1. SnTe4Zn2 (No. 111), CB electrons: HSE06+SOC maximum S²σ/τ at 300 K for abs(S) ≥ 100 μV/K 2.7 ×10¹⁰ W/(m K² s)